strontium copper germanide (Sr2Cu3Ge5) (space group Ibam) / r2SCAN / net moment: 0.00 μB per formula unit
Fe3CoPt4 intermetallic (space group C2/m) / PBEsol (remark: another spin order may be lower) / magnetic moment: 11.94 μB/formula unit
Ca3(BO3)As (space group P63/mmc) / r2SCAN+rVV10 / total spin moment: 0.00 μB per formula unit
Ti2Ge3B2O13 (space group C2) / PBE / magnetic moment: 0.00 μB per formula unit